DFT results

[r²SCAN with spin–orbit coupling] AuSbSe [Pca21]: valence spin splitting = 88 meV, conduction spin splitting = 15 meV
[r²SCAN] Y5Ni2Pd [I4/mcm]: net magnetic moment = 0.08 μB per atom
[PET-OMat-S (machine-learned potential)] AgNi₂Co [R3̄m, rhombohedral]: volume = 12.6 Å³ per atom
[r²SCAN] PuSe2 [P4/nmm]: density = 9.30 g/cm³
[r²SCAN] IrFe₂Cr [I4̄m2, tetragonal]: nearest neighbours (Cr–Fe) = 2.62 Å, nearest neighbours (Fe–Ir) = 2.62 Å
[r²SCAN] RhNi₃Y₂ [R3̄m, rhombohedral] (remark: metallic, and in good metals electrons carry most of the heat): bulk over shear modulus = 2.96, longitudinal sound speed = 4.98 km/s, transverse sound speed = 2.40 km/s, mean sound speed = 2.70 km/s, Debye temperature = 321 K, minimum lattice thermal conductivity = 0.87 W/(m K)
[r²SCAN+U] CrPaZrO6 [P-31c]: field gradient Vzz (Cr) = 0.82 ×10²¹ V/m², field gradient's asymmetry (Cr) = 0.00, quadrupole coupling size (Cr) = 2.99 MHz, highest NQR line (Cr) = 1.49 MHz, field gradient Vzz (Zr) = 8.63 ×10²¹ V/m², field gradient's asymmetry (Zr) = 0.00
[r²SCAN with HSE06 band edges] RbSmO2 [R-3m], Eu on Sm's site, in the growth that favours it most: formation energy with Fermi level at valence band top (charge +2) = -1.73 eV, formation energy with Fermi level at valence band top (charge -1) = 3.62 eV
[HSE] Cu2HgSiS4 [Pmn21], P on Si's site (remark: further charges may be stable): transition level above valence band (+1/0) = 1.62 eV, transition level below conduction band (+1/0) = 0.02 eV
[r²SCAN] Zn₃Co₂Y₂ [C2/m, monoclinic]: electrons per atom (filled shells, Y 4d) = 2.5, band centre from the Fermi level (filled shells, Y 4d) = -1.99 eV, electrons per atom (filled shells, Co 3d) = 7.9, band centre from the Fermi level (filled shells, Co 3d) = -1.92 eV, electrons per atom (filled shells, Zn 3d) = 10, band centre from the Fermi level (filled shells, Zn 3d) = -7.33 eV
[r²SCAN+rVV10] 1L-MoSSe (Se side down)/ZrSiSe: unrelaxed work of separation = 0.296 J/m², spacing = 3.461 Å, work function of the contact = 4.918 eV, change of vacuum level on adding the sheet = 0.788 eV
[r²SCAN] RuGaF₆ [R3̄, rhombohedral]: effective density of valence states at 300 K = 3.5e+21 per cm³, distance to the next valence band of its spin = 0.00 eV, distance to the valence top of the other spin = 0.42 eV